Simulation summary

Compound & Case & Functional & Maximum S²σ/τ at 300 K [×10¹⁰ W/(m K² s)] & Maximum S²σ/τ at 600 K [×10¹⁰ W/(m K² s)] & Maximum S²σ/τ at 900 K [×10¹⁰ W/(m K² s)] \\
\hline
double perovskite Ba$_2$YSbO$_6$ & holes & r2SCAN+SOC & 34 & 58 & 67 \\